We ran PBE on TiHfSi2Ge2 (P2, No. 3) and found that its cell volume V is 195.6 Å³ and its number of formula units Z is 2.